- MgSc2CSn (space group P4/mmm): r2SCAN cell volume 90.39 Å³, number of formula units Z 1
- fcc argon (space group Fm-3m): CHGNet 0.3.0+D3(BJ) (machine-learned potential) cell volume (4 atoms) 162.0 Å³, volume per atom 40.50 Å³
- CsRbOsO4 (space group I-4): vdW-DF3-opt1 cell volume (Z = 2) 356.2 Å³
- La3ScS4 (space group Pm-3m): r2SCAN cell volume 192.3 Å³, number of formula units Z 1
- CdHg2S2Se (space group R3m): M06-SX cell volume (hexagonal axes, 18 atoms) 485.1 Å³
- C4H6N6S3 (space group C2/c): rVV10 cell volume (76 atoms) 889.8 Å³, volume per atom 11.71 Å³
- Lu2CdSe4 (lutetium cadmium selenide) (space group Imma): r2SCAN+rVV10 cell volume (28 atoms) 714.6 Å³
- intermetallic AuCd (space group P6_3/mmc): PBEsol cell volume 86.79 Å³, number of formula units Z 2
- ScInAl2O6 (scandium indium aluminum oxide) (space group R3): revPBE cell volume (hexagonal axes) 315.8 Å³, number of atoms in the cell 30, volume per atom 10.53 Å³
- metallic rhodium: PBE cell volume (4 atoms) 56.19 Å³
- CsK3Au2Sb2 (space group Pm): SevenNet-l3i5 (machine-learned potential) (remark: doubtful: it relaxed to a cell whose proportions differ from the given one's by over 8%) cell volume 300.5 Å³, number of formula units Z 1
- gallium mononitride: PBE cell volume (4 atoms) 47.00 Å³
- HfCoNiSi2 (hafnium cobalt nickel silicide) (space group I-4m2): vdW-DF-C09 cell volume (Z = 2) 132.9 Å³
- Mo4TeSSe6 (space group Cm): GFN1-xTB (tight binding) (remark: doubtful: it relaxed to a cell whose proportions differ from the given one's by over 8%) cell volume 475.2 Å³, number of atoms in the cell 24
- CuMn2B3O12 (space group C2): PBE cell volume (36 atoms) 538.9 Å³
- AlSb2S4Br (space group C2/m): r2SCAN+D4 cell volume 372.0 Å³, number of atoms in the cell 16
- intermetallic Hf3Zr3Ru4Ir2 (space group P4/mmm): HSE06 cell volume 205.8 Å³, number of atoms in the cell 12
- intermetallic Fe2Pd7Cu2 (space group C2/m): r2SCAN cell volume (22 atoms) 311.5 Å³
- Y3Se4 (yttrium selenide) (space group I4/mmm): r2SCAN+rVV10 cell volume (14 atoms) 369.5 Å³, volume per atom 26.39 Å³
- NaF2 (sodium fluoride) (space group Immm): r2SCAN cell volume (Z = 2) 75.54 Å³
- Ba2SrHf2O7 (barium strontium hafnium oxide) (space group I4/mmm): PBE0 cell volume (24 atoms) 372.2 Å³, volume per atom 15.51 Å³
- AgAl3As2Te2 (space group P-4m2): r2SCAN cell volume 212.7 Å³, number of atoms in the cell 8
- YTaF8 (yttrium tantalum fluoride) (space group Pc): r2SCAN+rVV10 cell volume (Z = 2) 248.8 Å³
- NiAs-type PtSn (space group P6_3/mmc): HSEsol+SOC cell volume 78.55 Å³, number of atoms in the cell 4
- intermetallic LaRh3 (space group R-3m): PBE cell volume (hexagonal axes) 663.1 Å³, number of atoms in the cell 36
- intermetallic MoPt3 (space group Pm-3m): SevenNet-0 (machine-learned potential) cell volume 62.98 Å³, number of formula units Z 1
- Li2Ti5N6 (lithium titanium nitride) (space group R-3m): PBEsol cell volume (hexagonal axes, Z = 3) 352.2 Å³
- MnPt5 (space group Cmmm): PET-OMat-S (machine-learned potential) cell volume 183.9 Å³, number of atoms in the cell 12
- intermetallic PtAgAu2Sn6 (space group P2_1/c): r2SCAN cell volume (Z = 2) 471.2 Å³
- Hf3S3Se2Te (space group R3): rVV10 cell volume (hexagonal axes, Z = 3) 685.4 Å³
- TaNb2P3 (tantalum niobium phosphide) (space group I4_1md): PBEsol cell volume (Z = 4) 372.7 Å³
- intermetallic NiBi4 (space group P4/nbm): SevenNet-0 (machine-learned potential) cell volume 287.3 Å³, number of atoms in the cell 10